{"compound": "RbGeSbS₄", "space_group": "No. 14", "method": "r2SCAN+rVV10", "Vzz(Rb) [×10²¹ V/m²]": 2.57, "asymmetry parameter of the electric field gradient at Rb": 0.61, "size of the Rb NMR quadrupolar coupling CQ [MHz]": 8.29, "highest-frequency Rb NQR line [MHz]": 4.39, "Vzz(Ge) [×10²¹ V/m²]": -5.91, "asymmetry parameter of the electric field gradient at Ge": 0.53}
{"compound": "ZrMo₄", "space_group": "No. 87", "method": "r2SCAN", "Vzz(Zr) [×10²¹ V/m²]": 3.01, "asymmetry parameter of the electric field gradient at Zr": 0.00, "size of the Zr NMR quadrupolar coupling CQ [MHz]": 12.8, "highest-frequency Zr NQR line [MHz]": 3.84, "Vzz(Mo) [×10²¹ V/m²]": 2.97, "asymmetry parameter of the electric field gradient at Mo": 0.45}
{"compound": "ordered CaI₁.₅Cl₀.₅", "space_group": "No. 12", "method": "r2SCAN+rVV10", "Vzz(Cl) [×10²¹ V/m²]": -2.80, "asymmetry parameter of the electric field gradient at Cl": 0.40, "size of the Cl NMR quadrupolar coupling CQ [MHz]": 5.54, "highest-frequency Cl NQR line [MHz]": 2.84}
{"compound": "Na₂PtIr₂Se₆", "space_group": "No. 12", "method": "r2SCAN", "Vzz(Na) [×10²¹ V/m²]": -0.132, "asymmetry parameter of the electric field gradient at Na": 0.38, "size of the Na NMR quadrupolar coupling CQ [MHz]": 0.332, "highest-frequency Na NQR line [MHz]": 0.170}
{"compound": "CsInUBr6", "space_group": "P-31c", "method": "r2SCAN+U", "Vzz(Cs) [×10²¹ V/m²]": 0.84, "asymmetry parameter of the electric field gradient at Cs": 0.00, "size of the Cs NMR quadrupolar coupling CQ [MHz]": 0.070, "highest-frequency Cs NQR line [MHz]": 0.015, "Vzz(In) [×10²¹ V/m²]": 1.47, "asymmetry parameter of the electric field gradient at In": 0.00}
{"compound": "CaRhAuSi2", "space_group": "I-4m2", "method": "r2SCAN", "Vzz(Ca) [×10²¹ V/m²]": -0.40, "asymmetry parameter of the electric field gradient at Ca": 0.00, "size of the Ca NMR quadrupolar coupling CQ [MHz]": 0.397, "highest-frequency Ca NQR line [MHz]": 0.085, "Vzz(Rh) [×10²¹ V/m²]": -3.28, "asymmetry parameter of the electric field gradient at Rh": 0.00}
{"compound": "CaF₂", "space_group": "No. 136", "method": "r2SCAN", "Vzz(Ca) [×10²¹ V/m²]": 2.60, "asymmetry parameter of the electric field gradient at Ca": 0.42, "size of the Ca NMR quadrupolar coupling CQ [MHz]": 2.56, "highest-frequency Ca NQR line [MHz]": 0.540, "Vzz(F) [×10²¹ V/m²]": -1.55, "asymmetry parameter of the electric field gradient at F": 0.06}
{"compound": "CaFe₂O₂(PO₄)₂", "space_group": "No. 70", "method": "r2SCAN+U", "Vzz(Ca) [×10²¹ V/m²]": 2.80, "asymmetry parameter of the electric field gradient at Ca": 0.84, "size of the Ca NMR quadrupolar coupling CQ [MHz]": 2.77, "highest-frequency Ca NQR line [MHz]": 0.548, "Vzz(Fe) [×10²¹ V/m²]": -4.99, "asymmetry parameter of the electric field gradient at Fe": 0.76}
{"compound": "YTi(PO4)2", "space_group": "C2", "method": "r2SCAN+U", "Vzz(P) [×10²¹ V/m²]": 1.12, "asymmetry parameter of the electric field gradient at P": 0.86}
{"compound": "Ti₂MoB₂", "space_group": "No. 127", "method": "r2SCAN", "Vzz(Ti) [×10²¹ V/m²]": 0.14, "asymmetry parameter of the electric field gradient at Ti": 0.71, "size of the Ti NMR quadrupolar coupling CQ [MHz]": 0.824, "highest-frequency Ti NQR line [MHz]": 0.167, "Vzz(Mo) [×10²¹ V/m²]": 10.7, "asymmetry parameter of the electric field gradient at Mo": 0.00}
{"compound": "C₅H₈NO₃PS", "space_group": "No. 14", "method": "r2SCAN+rVV10", "Vzz(P) [×10²¹ V/m²]": -3.55, "asymmetry parameter of the electric field gradient at P": 0.59, "Vzz(N) [×10²¹ V/m²]": 2.06, "asymmetry parameter of the electric field gradient at N": 0.98, "size of the N NMR quadrupolar coupling CQ [MHz]": 1.02, "highest-frequency N NQR line [MHz]": 1.01}
{"compound": "Zr₄RhGa", "space_group": "No. 97", "method": "r2SCAN", "Vzz(Zr) [×10²¹ V/m²]": -6.94, "asymmetry parameter of the electric field gradient at Zr": 0.85, "size of the Zr NMR quadrupolar coupling CQ [MHz]": 29.5, "highest-frequency Zr NQR line [MHz]": 8.00, "Vzz(Rh) [×10²¹ V/m²]": -4.16, "asymmetry parameter of the electric field gradient at Rh": 0.00}